Simulation summary

Calculations on monoclinic V₂O₅ (C2/m) with r2SCAN+rVV10 and r2SCAN yield a Raman shift Δν̃ of the most intense peak of 156 cm⁻¹, a percentage share of the strongest Raman line in the spectrum's area of 31, a Raman efficiency of the strongest peak of 2200 ×10⁻⁹ per cm per sr, a Raman scattering efficiency dS/dΩ summed over all modes of 7200 ×10⁻⁹ per cm per sr and a ⟨ε_∞⟩ of 5.29. In the lab, V2O5 (Pmmn) shows an electronic permittivity of 4.
Calculations on BaSrTeS (R3m) with r2SCAN+rVV10 and r2SCAN yield a Raman shift Δν̃ of the most intense peak of 147 cm⁻¹, a percentage share of the strongest Raman line in the spectrum's area of 57, a Raman efficiency of the strongest peak of 130 ×10⁻⁹ per cm per sr, a Raman scattering efficiency dS/dΩ summed over all modes of 230 ×10⁻⁹ per cm per sr and a ⟨ε_∞⟩ of 5.01.
Calculations on Zn2NF (I-42d) with DFT-r2SCAN yield a Raman shift Δν̃ of the most intense peak of 191 cm⁻¹, a percentage share of the strongest Raman line in the spectrum's area of 74, a Raman efficiency of the strongest peak of 1700 ×10⁻⁹ per cm per sr, a Raman scattering efficiency dS/dΩ summed over all modes of 2200 ×10⁻⁹ per cm per sr and a ⟨ε_∞⟩ of 4.58.
Calculations on Ca2MgSbAs (Cmc21) with r2SCAN+rVV10 and r2SCAN yield a Raman shift Δν̃ of the most intense peak of 136 cm⁻¹, a percentage share of the strongest Raman line in the spectrum's area of 17, a Raman efficiency of the strongest peak of 510 ×10⁻⁹ per cm per sr, a Raman scattering efficiency dS/dΩ summed over all modes of 3100 ×10⁻⁹ per cm per sr and a ⟨ε_∞⟩ of 8.41.
Calculations on orthorhombic BiO(IO₃) (Pca2₁) with r2SCAN+rVV10 and r2SCAN yield a Raman shift Δν̃ of the most intense peak of 653 cm⁻¹, a percentage share of the strongest Raman line in the spectrum's area of 12, a Raman efficiency of the strongest peak of 790 ×10⁻⁹ per cm per sr, a Raman scattering efficiency dS/dΩ summed over all modes of 6400 ×10⁻⁹ per cm per sr and a ⟨ε_∞⟩ of 5.34.
With DFT-r2SCAN, we obtain for rhombohedral Ba₃Tm₄O₉ (R32) a Raman shift Δν̃ of the most intense peak of 164 cm⁻¹ and a ⟨ε_∞⟩ of 3.92.
Calculations on calcium ferrite-type CaAl₂O₄ with DFT-r2SCAN yield a Raman shift Δν̃ of the most intense peak of 541 cm⁻¹, a percentage share of the strongest Raman line in the spectrum's area of 18, a Raman efficiency of the strongest peak of 5.3 ×10⁻⁹ per cm per sr, a Raman scattering efficiency dS/dΩ summed over all modes of 29 ×10⁻⁹ per cm per sr and a ⟨ε_∞⟩ of 3.34.
With DFT-r2SCAN, we obtain for trigonal MgZnSeS (P3m1) a Raman shift Δν̃ of the most intense peak of 73 cm⁻¹, a percentage share of the strongest Raman line in the spectrum's area of 72, a Raman efficiency of the strongest peak of 51 ×10⁻⁹ per cm per sr, a Raman scattering efficiency dS/dΩ summed over all modes of 71 ×10⁻⁹ per cm per sr and a ⟨ε_∞⟩ of 4.92.
Calculations on cubic Dy₂O₃ with DFT-r2SCAN yield a Raman shift Δν̃ of the most intense peak of 384 cm⁻¹ and a ⟨ε_∞⟩ of 3.80. In the lab, Dy2O3 (Ia-3) shows an electronic permittivity of 3.42 (optical region, evaporated thin film).
Calculations on trigonal InGeS₃ (P3̄1m) with r2SCAN+rVV10 and r2SCAN yield a Raman shift Δν̃ of the most intense peak of 250 cm⁻¹, a percentage share of the strongest Raman line in the spectrum's area of 62, a Raman efficiency of the strongest peak of 3200 ×10⁻⁹ per cm per sr, a Raman scattering efficiency dS/dΩ summed over all modes of 5200 ×10⁻⁹ per cm per sr and a ⟨ε_∞⟩ of 6.58.
With DFT-r2SCAN, we obtain for rhombohedral Sr₂Hf₇O₁₆ (R3̄) a Raman shift Δν̃ of the most intense peak of 304 cm⁻¹, a percentage share of the strongest Raman line in the spectrum's area of 17, a Raman efficiency of the strongest peak of 58 ×10⁻⁹ per cm per sr, a Raman scattering efficiency dS/dΩ summed over all modes of 330 ×10⁻⁹ per cm per sr and a ⟨ε_∞⟩ of 4.23.
Calculations on hexagonal FeGe (P6/mmm) with DFT-r2SCAN yield a Raman shift Δν̃ of the most intense peak of 170 cm⁻¹.